Simulation summary

* La2Sn (I4/mmm, tetragonal): DFT-r2SCAN bulk resistivity times mean free path along the axis where the product is largest 52.2 ×10⁻¹⁶ Ω m²
* YMg2Si2 (I4/mmm, tetragonal): DFT-r2SCAN shear modulus 37.6 GPa, Young's modulus (Y) 96.4 GPa, Poisson ratio (ν) 0.28, density 3.20 g/cc, modulus of hydrostatic compression 73.3 GPa, elastic anisotropy (universal index) 0.29
* In5Sn2 (C2/m), +0.5% uniaxial strain along [100]: DFT-r2SCAN a-axis lattice constant 10.98 Å, b-axis lattice constant 4.779 Å, c 7.179 Å, density 7.196 g/cc, mean NN distance 3.270 Å, shortest Sn–neighbor distance in the first coordination shell 3.225 Å
* SrRuF6 (P-1, triclinic), (1 0 -1) facet, top layer F, then F and F, from the bulk band edges: DFT-HSE06 surface ionisation energy 8.39 eV
* Na2LiCuAl4Si2 (I4/mmm, tetragonal): DFT-r2SCAN average volume per atom 17.7 Å³ per atom
* HfMo2O8 (P-3m1, trigonal), -3.6% (0001) biaxial strain: vdW-DF2 min. optical phonon freq. at Γ (imag. as negative) -73.38 cm-1
* Na2O (Fm-3m): DFT-PBE formation energy -1.20 eV atom⁻¹ [experiment: formation enthalpy -414.22 kJ/mol (298.15 K)]
* Bi4As2S3 (P-3m1): r2SCAN+rVV10 formation energy relative to the convex hull 60 meV per atom, cohesive energy per atom 3.05 eV atom⁻¹, density 7.57 g/cc, heat of formation with spin-orbit effects included -0.106 eV atom⁻¹